r2SCAN predicts that MnK2I6 (P21/c) has a heat of formation of -0.99 eV per atom.
r2SCAN predicts that Sc3Li10TeBr17 (I-4c2) has a heat of formation of -1.77 eV per atom.
r2SCAN+rVV10 predicts that TiBeB (P-6m2) has a heat of formation of -0.59 eV per atom.
PBE gives AuPr2Cs3Te4 (P-3m1) a heat of formation of -1.19 eV per atom.